First-principles data

HSE06 gives triclinic C24H38N4NiO4P2S4 (P-1) a calculated least direct gap of 1.96 eV. r2SCAN predicts that trigonal BiGaO6Te (P312) (at 600 kelvin) has a frequency below which heat is carried in 100 nm grains (50%) of 78 cm-1 and a frequency below which heat is carried in 100 nm grains (90%) of 420 cm-1. G₀W₀@r²SCAN predicts that hexagonal Mg2PtSi (P63/mmc) has a lifetime of electrons at 2 eV by G0W0 of 9.5 fs, an inelastic mean free path of electrons at 2 eV by G0W0 of 4.8 nm, an inelastic mean free path of electrons at 5 eV by G0W0 of 1.9 nm, a lifetime of holes at 2 eV by G0W0 of 10.6 fs and an inelastic mean free path of holes at 2 eV by G0W0 of 6.6 nm. r²SCAN+rVV10 gives the cubic lanthanum zirconate (110)/cubic silicon(110) interface a work of separation of 1.25 J/m², a shortest distance across of 1.69 Å and an interface dipole of -1.98 eV. HSE06 predicts that the (001) surface of BaMnP2O7 (P-1) (ending in BaO over PO2, from the bulk band edges) has a surface ionization energy of 6.07 eV. r2SCAN predicts that Mn2Co2NiPtGa2 (P-4m2) has a mean Bader charge (Mn) of 0.69 e, a mean Bader charge (Co) of -0.13 e, a mean Bader charge (Ni) of -0.52 e, a mean Bader charge (Pt) of -1.32 e and a mean Bader charge (Ga) of 0.36 e. r²SCAN with HSE06 band edges predicts that Ru on Ga's site in zinc-blende GaAs (F-43m) (in the growth that favours it most) has a formation energy with Fermi level at valence band top (charge +1) of 1.54 eV, a formation energy with Fermi level at valence band top (charge 0) of 2.10 eV and a formation energy with Fermi level at valence band top (charge -2) of 4.86 eV. r2SCAN gives hexagonal Cu3Hf3Ni2 (P-62m) a states at the Fermi level of 0.57 per eV per atom. r2SCAN gives trigonal CaO8PtV2 (P-3m1) an electron density of states mass of 14 m_e, an effective density of conduction states at 300 K of 1.3e+21 per cm³, a distance to the next conduction band of 0.00 eV, a hole mass of 2.1 m_e, a hole density of states mass of 4.3 m_e and an effective density of valence states at 300 K of 2.3e+20 per cm³. r2SCAN predicts that rhombohedral CoFePt5 (R3m) has a formation energy of -0.15 eV per atom. r²SCAN+D3(BJ)-ATM predicts that a neutral gallium antisite on the vanadium site (Ga_V) (site 1 of 2) in tetragonal Ga2RuV5 (P-4m2) (32-atom cell, μi = μi(pure element)) has a formation energy of 0.32 eV. r2SCAN gives hexagonal Al5Ru (P-62m) a plasma frequency of 4.15 eV, a rms Fermi velocity of 4.95 ×10⁵ m/s, a resistivity times mean free path of 15.6 ×10⁻¹⁶ Ω m², a lowest plasma frequency of 3.97 eV, a highest plasma frequency of 4.48 eV and a resistivity times mean free path along best axis of 12.2 ×10⁻¹⁶ Ω m². r2SCAN predicts that rhombohedral AgO12P3Sn2 (R-3) has a field gradient Vzz (P) of 0.46 ×10²¹ V/m² and a field gradient's asymmetry (P) of 0.61. optB88-vdW gives a 2D slab of monoclinic Nb2PdTe6 (C2/m) (2 monolayers) a cleavage energy of 0.40 J/m². r²SCAN+rVV10 gives monoclinic HISeTl2 (P21/m) a field gradient Vzz (H) of 1.69 ×10²¹ V/m², a field gradient's asymmetry (H) of 0.01, a quadrupole coupling size (H) of 0.117 MHz, a highest NQR line (H) of 0.088 MHz, a field gradient Vzz (Se) of 34.4 ×10²¹ V/m² and a field gradient's asymmetry (Se) of 0.08. r2SCAN predicts that monoclinic Ag3FSe (P21/c) has an electron density of states mass of 0.50 m_e, an effective density of conduction states at 300 K of 8.8e+18 per cm³, a distance to the next conduction band of 0.15 eV, a hole mass of 0.70 m_e, a hole density of states mass of 0.98 m_e and an effective density of valence states at 300 K of 2.4e+19 per cm³. BEEF-vdW predicts that germanium-site lead (Pb_Ge) in tetragonal AlGeSc (I4/mmm) (1 of 10 replaced) (remark: doubtful: it includes the strain energy of another functional's geometry) has a substitution energy of 1.49 eV. r²SCAN and r²SCAN+rVV10 gives Ga2S3 (I41md) (remark: signs depend on the cell's orientation) an ions' part of the Pockels coefficient (r33) of -0.35 pm/V, an ions' part of the Pockels coefficient (r51) of -0.64 pm/V and an ions' part of the Pockels coefficient (r13) of -0.15 pm/V. r²SCAN+rVV10 with HSE06 band edges predicts that tetragonal tungsten disilicide (001) deposited on cubic Sr3BiN(100) (remark: this method failed a lab check: a barrier's change between two metals on one substrate) has an electron barrier of 0.670 eV. PET-OMat-S (machine-learned potential) predicts that monoclinic GeSiY (P2/c) (periodic 2/2 multilayer) has a bulk modulus of 75 GPa. r²SCAN+U predicts that rhombohedral manganese(III) sulphate (R-3) (at 300 kelvin) has an isochoric heat capacity of 2.08 MJ/(m³ K). r2SCAN gives LaCuAl (Pnma) a reflectance (450 nm) of 62 %, a reflectance (550 nm) of 59 %, a reflectance (633 nm) of 57 % and a reflectance (650 nm) of 57 %. PET-OMAD-S (machine-learned potential) gives tetragonal GeInMg2Sr (I4mm) a shear modulus (Hill average) of 26.97 GPa, a Young's modulus (Hill average) of 66.45 GPa, an elastic constant C11 of 65.62 GPa, an elastic constant C12 of 25.50 GPa, an elastic constant C13 of 27.66 GPa and an elastic constant C33 of 81.32 GPa. r²SCAN+U gives monoclinic Ca2CoNiO12Si4 (C2) (at 600 kelvin) a lattice thermal conductivity of 3.9 W/(m K), an isotopically pure lattice thermal conductivity of 3.9 W/(m K), a lattice thermal conductivity in 100 nm grains of 3.4 W/(m K), a lattice thermal diffusivity of 1.2 mm²/s, an isochoric heat capacity of 3.30 MJ/(m³ K) and a heat capacity weighted anharmonic linewidth percent of frequency of 3.0.